Computed values

When I1 Lu1 Te1 (P3m1) is calculated with r2SCAN+rVV10 shifted to the HSE06 gap, the computed onset above band gap is 0.75 eV, the onset of direct absorption at 10 per μm is 3.29 eV, the direct absorption at 589 nm is 0.00 per μm and the efficiency of an ideal solar cell 0.5 μm thick by direct absorption is 1.7 %.
When Gd1 I1 Se1 (Pmmn) is calculated with r2SCAN+rVV10, the electron mass (along b) is 3.7 m_e, the electron mass (along a) is 4.1 m_e and the electron mass (along c) is 32 m_e.
When C1 Cu2 Te3 (P1) is calculated with r2SCAN+rVV10, the density is 6.47 g/cm³, the energy above competing phases is 35 meV/atom, the cohesive energy is 3.93 eV/atom and the states at Fermi level is 0.25 per eV per atom.
When Rh2 Sn2 Zn3 (P6$_{3}$/mmc) is calculated with r2SCAN, the unscreened plasma energy of free electrons is 5.50 eV, the least unscreened plasma energy over polarisations is 4.20 eV, the lowest plasmon is 14.45 eV, the sunlight absorbed by an opaque piece is 37 %, the daylight through a 10 nm film is 34 % and the width of hyperbolic range is 0.00 eV.